DFT results

Compound  Space group  Case  Theory  Remark  Result  expt.
SiS2-type beryllium iodide  -  beryllium-site iron (Fe_{Be}), in equilibrium with the phases into which the crystal would decompose  r2SCAN+rVV10 with HSE06 band edges  -  formation energy with Fermi level at valence band top (charge +1) 1.04 eV; formation energy with Fermi level at valence band top (charge 0) 1.92 eV; formation energy with Fermi level at valence band top (charge -1) 5.23 eV; formation energy with Fermi level at valence band top (charge -2) 10.55 eV  -
Al2BiLaO6  #44  -1.5% uniaxial strain along [100]  GGA-PBEsol  without LO-TO splitting  highest zone-center phonon 740 cm⁻¹  -
MnO  P63mc  on the lattice of CdO  r²SCAN  -  mean distance to the nearest neighbour 2.189 Å; mean distance from the Mn site to its 4 nearest neighbours 2.196 Å  -
CdGa4SSb4  #160  +0.8% uniaxial strain along [11-20]  vdW-DF2  -  volume 32.2 Å³ per atom  -
InPt2U  #225  -  GGA-PBEsol  not the ground state  density of states within about 0.2 eV of the Fermi level 1.450 states/eV per atom; mean Fermi velocity 2.640 10⁵ m/s; spin polarisation near the Fermi level 50.17 %; shear modulus (Hill average) 24.34 GPa; Young's modulus (Hill average) 69.55 GPa; elastic constant C11 215.9 GPa  -
Bi3F17Sr4  #1  -  r²SCAN  -  hole mass (at 15° from [01−1]) 3.8 m_e; hole mass (at 15° from a) 6.0 m_e; hole mass (at 17° from [011]) 15 m_e  -
AgHfZr2  #123  -  PET-OMat-S (machine-learned potential)  -  bulk modulus 100 GPa  -
SnP2O3Cl8  P-1  (010) surface, ending in Cl over Cl, Cl and Cl, from the bulk band edges  HSE  -  surface ionization energy 8.28 eV  -
Be3H4Te5Zn4  #81  -  G0W0 with spin-orbit coupling  -  calculated band gap 3.20 eV  -
AgAl2Y5  #140  -  r²SCAN  -  resistivity times mean free path along worst axis 46.4 ×10⁻¹⁶ Ω m²  -
BiIn2Pt8  #123  -  r²SCAN  -  elastic constant (C11) 240 GPa; elastic constant (C12) 161 GPa; elastic constant (C13) 159 GPa; elastic constant (C33) 246 GPa; elastic constant (C44) 67.3 GPa; elastic constant (C66) 85.7 GPa  -
NaAlSe2  I4/mcm  -  r²SCAN  -  density 3.73 g/cm³; energy above competing phases 24 meV/atom; cohesive energy 3.64 eV/atom  -
BiFrS2  #166  -  r2SCAN+rVV10  -  hole mass (in the ab plane) 0.83 m_e; hole mass (along c) 1.6 m_e  -
B2CoMg2Rh5  #127  -  r²SCAN  -  magnetic moment 0.32 μB per atom  -
La4YGa5  P4/mmm  -  r²SCAN  -  mean Bader basin volume (La) 24.7 Å³; mean Bader basin volume (Y) 17.3 Å³; mean Bader basin volume (Ga) 28.7 Å³  -
AlAs2B  #160  (11-20) face, 7.3 Å film  DFT-LDA  -  surface electron affinity 4.63 eV  -
AlIr2Mg  #123  -  r²SCAN  -  mean interband ε2 from 800 to 2500 nm 5.9  -
NiInHfS3  P-1  -  r²SCAN  -  mean Bader basin volume (Ni) 12.1 Å³; mean Bader basin volume (In) 25.8 Å³; mean Bader basin volume (Hf) 12.2 Å³; mean Bader basin volume (S) 24.6 Å³  -
wurtzite InN  P63mc  -  r²SCAN  -  density 6.86 g/cm³; cohesive energy 3.69 eV/atom  density = 6.81 g/cm³ (298 K), cohesive energy = 3.86 eV per atom (heats of formation)
C2CrTa  #123  (110) face, 4.3 Å film  r2SCAN+SOC  doubtful  largest spin moment on one atom 2.351 μB  -
Ca2NiCu4Ga3  P-4m2  -  r²SCAN  -  states at the Fermi level 0.47 per eV per atom  -
HgNa2Pb  #216  p-type carriers  r2SCAN + spin-orbit coupling  The undoped crystal's own electrons and holes change the coefficient by 10 μV/K or more up to 10²⁰ per cm³ at 300 K, up to 10²¹ at 600 K and up to 10²¹ at 900 K, and the second set's often at heavier doping and lower temperature too. Those values, of which some even have their sign reversed, hang on the overlap, and on giving electrons and holes the same relaxation time. r2SCAN can close a real gap. HSE06 gives these bands no gap  highest power factor over relaxation time (300 K) 0.99 ×10¹⁰ W/(m K² s); highest power factor over relaxation time (600 K) 2.3 ×10¹⁰ W/(m K² s); highest power factor over relaxation time (900 K) 2.8 ×10¹⁰ W/(m K² s)  -
CsRb3Au2HCl  Pm  -  r²SCAN  -  volume 38.5 Å³ per atom  -
Bi3NbO7  #20  p-type carriers  r2SCAN + spin-orbit coupling  -  Seebeck coefficient at 600 K (doping 1e+18 per cm³) 765 μV/K; Seebeck coefficient at 600 K (doping 1e+19 per cm³) 567 μV/K; Seebeck coefficient at 600 K (doping 1e+20 per cm³) 369 μV/K; Seebeck coefficient at 600 K (doping 1e+21 per cm³) 173 μV/K  -